First-principles data

GGA-PBEsol gives trigonal SrCa2Te3 (space group P-3m1, #164) an average electron effective mass of 0.33 m₀.